DFT results

Sr$_{2}$Au$_{5}$Sn$_{2}$ [C2/m] was studied in r2SCAN, where its energy above hull equals 111 meV/atom, its cohesive energy equals 3.53 eV/atom, its states at Fermi level equals 0.39 per eV per atom, its unenhanced Sommerfeld coefficient equals 8.37 mJ/(mol K²), its density equals 10.15 g/cm³ and its formation energy with spin-orbit coupling equals -0.502 eV/atom.

Co$_{3}$Ni$_{2}$Rh$_{2}$ [C2/m] was studied in r2SCAN, where its energy above hull equals 29 meV/atom, its cohesive energy equals 4.90 eV/atom, its states at Fermi level equals 0.83 per eV per atom, its unenhanced Sommerfeld coefficient equals 13.72 mJ/(mol K²) and its density equals 10.05 g/cm³.

Within PBEsol, ZrRuSi [Pnma] is found to have a lowest optical phonon at the zone centre (negative if imaginary) of 123.4 cm⁻¹, a mean linear thermal expansion coefficient at 300 K of 6.133 10⁻⁶/K, a mean Grüneisen parameter at 300 K of 1.506, a heat capacity at constant pressure at 300 K of 68.82 J/(mol K) and an entropy at 298.15 K of 83.04 J/(mol K).

Within PBEsol+DMFT, MnFe6 [C2/m] (+1% uniaxial strain along [010]) (remark: not the ground state) is found to have an electronic heat capacity coefficient γ of 53.074 mJ/(mol K²).

Pd$_{3}$Cu$_{2}$Sb [Cmmm] was studied in PBEsol+DMFT, where its electronic heat capacity coefficient γ equals 5.238 mJ/(mol K²).

BaCr2P2 [I4/mmm] was studied in r2SCAN, where its energy above hull equals 0.0 meV/atom, its cohesive energy equals 4.00 eV/atom, its states at Fermi level equals 0.52 per eV per atom, its unenhanced Sommerfeld coefficient equals 6.15 mJ/(mol K²) and its density equals 4.90 g/cm³.

Within PBEsol+DMFT, a (11$\bar{2}$0)-oriented surface of IrCo$_{2}$ [P$\bar{6}$m2] (3.9-Å-thick slab) (remark: not the ground state) is found to have an electronic heat capacity coefficient γ of 98.46 mJ/(mol K²).

Within PBEsol+DMFT, Nb8Ag [I4/mmm] is found to have an electronic heat capacity coefficient γ of 23.013 mJ/(mol K²).

Within r2SCAN, IrCu4Zn4 [I4/mmm] is found to have an energy above hull of 57 meV/atom, a cohesive energy of 3.29 eV/atom, a states at Fermi level of 0.33 per eV per atom, an unenhanced Sommerfeld coefficient of 7.11 mJ/(mol K²), a density of 10.31 g/cm³ and a formation energy with spin-orbit coupling of -0.106 eV/atom.

Y2O2(O2) [C2/m] was studied in a learned potential, harmonic, at constant volume, without any electrons' part, on a structure that the potential relaxed and DFT didn't, where its harmonic heat capacity at 298 K by a learned potential equals 115.8 J/(mol K).

InGaO$_{2}$ [R$\bar{3}$m] was studied in r2SCAN, where its isochoric heat capacity (50 K) equals 14.8 J/(mol K), its isochoric heat capacity (100 K) equals 36.0 J/(mol K), its isochoric heat capacity (200 K) equals 66.0 J/(mol K), its isochoric heat capacity (298 K) equals 80.4 J/(mol K), its isochoric heat capacity (600 K) equals 94.0 J/(mol K) and its isochoric heat capacity (1000 K) equals 97.6 J/(mol K).

FeBSi [C2/m] was studied in PBEsol+DMFT, where its electronic heat capacity coefficient γ equals 14.538 mJ/(mol K²).

Within r2SCAN, Zr$_{2}$Rh$_{12}$P$_{7}$ [P$\bar{3}$] is found to have an energy above hull of 71 meV/atom, a cohesive energy of 5.71 eV/atom, a states at Fermi level of 0.65 per eV per atom, an unenhanced Sommerfeld coefficient of 32.1 mJ/(mol K²) and a density of 9.14 g/cm³.

Within r2SCAN, Heusler InCu$_{2}$Nd is found to have an energy above hull of 35 meV/atom, a states at Fermi level of 0.32 per eV per atom, an unenhanced Sommerfeld coefficient of 3.00 mJ/(mol K²) and a density of 8.40 g/cm³.

Within r2SCAN, ScIr$_{2}$In [Fm$\bar{3}$m] is found to have a lowest optical phonon at the zone centre (negative if imaginary) of 137.2 cm⁻¹, a mean linear thermal expansion coefficient at 300 K of 8.294 10⁻⁶/K, a mean Grüneisen parameter at 300 K of 2.029, a heat capacity at constant pressure at 300 K of 96.12 J/(mol K) and an entropy at 298.15 K of 137.72 J/(mol K).

Within r2SCAN, Rh$_{3}$Pt$_{4}$Zn$_{2}$ [C2/m] is found to have an energy above hull of 50 meV/atom, a cohesive energy of 4.92 eV/atom, a states at Fermi level of 0.99 per eV per atom, an unenhanced Sommerfeld coefficient of 21.06 mJ/(mol K²), a density of 15.69 g/cm³ and a formation energy with spin-orbit coupling of -0.249 eV/atom.